Calculated properties

crednerite CuMnO₂ by LDA+U → spin-spiral rotation angle per unit length (generalized Bloch theorem) 0 ° per nm